Calculated properties

Sb₂AsPF in C2/m
functional: DFT-PBE
conventional cell volume (20 atoms): 486.1 Å³

CaRuSiSe5 in P1
functional: DFT-r2SCAN
conventional cell volume: 1959 Å³
number of formula units Z: 10

Sc₅Bi in Cmmm
functional: SevenNet-0 (machine-learned potential)
conventional cell volume: 292.0 Å³
number of formula units Z: 2

Cd2SeTe in P-4m2
functional: RPBE+D3+SOC
conventional cell volume: 129.9 Å³
number of formula units Z: 1

NbV₂Sn in P4₂/mmc
functional: r2SCAN+rVV10
conventional cell volume: 133.4 Å³
number of atoms in the cell: 8

PbCdTe₂ in Imma
functional: PET-MAD-S 1.6 (machine-learned potential)
conventional cell volume (Z = 8): 1012 Å³
volume per atom: 31.61 Å³

ordered Ga₀.₆₂₅Al₀.₃₇₅Se in P3m1
functional: PBE+D3(BJ)
conventional cell volume (16 atoms): 392.7 Å³

V₂NbCN₂ in Imm2
functional: r2SCAN+SOC
conventional cell volume: 247.6 Å³
number of atoms in the cell: 24

YTiMoIr₂ in I-4m2
functional: DFT-PBEsol
conventional cell volume: 188.4 Å³
number of atoms in the cell: 10

CsGaP in P4₂/mcm
functional: DFT-r2SCAN
conventional cell volume (12 atoms): 574.2 Å³

Ni₅CuGe₃ in P6₃/mcm
functional: DFT-r2SCAN
conventional cell volume: 210.2 Å³
number of formula units Z: 2

fluorite-type AuGa₂
functional: SCAN
conventional cell volume (12 atoms): 217.5 Å³